Computed values

Calculations on FeSi3Y3 (C2/m, monoclinic) with r²SCAN yield a shortest Fe–Si distance of 2.39 Å, a Si–Si nearest-neighbor distance of 2.51 Å and a shortest Y–Si distance of 2.91 Å.
Calculations on ClNRa2 (R-3m, rhombohedral) with r2SCAN+rVV10 yield a shortest Ra–N distance of 2.86 Å and a shortest Ra–Cl distance of 3.41 Å.
Calculations on Bi4Ni4Ti3 (I-42m, tetragonal) with r²SCAN yield a shortest Ti–Ni distance of 2.50 Å and a shortest Ni–Bi distance of 2.57 Å.
Calculations on O12P3RbTh2 (C2/c, monoclinic) with r²SCAN yield a shortest P–O distance of 1.52 Å, a shortest Th–O distance of 2.36 Å and a shortest Rb–O distance of 2.86 Å.
Calculations on In2TcTh6 (P-62m, hexagonal) with r²SCAN yield a shortest Th–Tc distance of 2.89 Å and a shortest Th–In distance of 3.33 Å.
With r²SCAN, we obtain for Au2CuIn3Sc3 (P-62m, hexagonal) a shortest Cu–In distance of 2.65 Å, a shortest Au–In distance of 2.84 Å and a shortest Sc–Au distance of 2.92 Å.
With r2SCAN+U, we obtain for Cu2F8Mn (Fmm2, orthorhombic) a shortest Mn–F distance of 1.77 Å and a shortest Cu–F distance of 1.83 Å.
Calculations on Ag2CrO4 (I-42m) with r²SCAN yield a shortest Cr–O distance of 1.66 Å and a shortest Ag–O distance of 2.28 Å.
With r2SCAN+U+rVV10, we obtain for Br8CuKMn2 (P-3, trigonal) a shortest Mn–Br distance of 2.44 Å, a shortest Cu–Br distance of 2.52 Å and a shortest K–Br distance of 3.63 Å.
With r2SCAN+U, we obtain for perovskite KCoF3 (Pm-3m) a shortest Co–F distance of 2.03 Å and a shortest K–F distance of 2.87 Å.
Calculations on CaGaPtSr (Amm2, orthorhombic) with r²SCAN yield a shortest Pt–Ga distance of 2.50 Å, a shortest Ca–Pt distance of 3.05 Å and a shortest Sr–Ga distance of 3.20 Å.
With r²SCAN, we obtain for O6Sr3W (C2/m, monoclinic) a shortest W–O distance of 1.93 Å and a shortest Sr–O distance of 2.41 Å.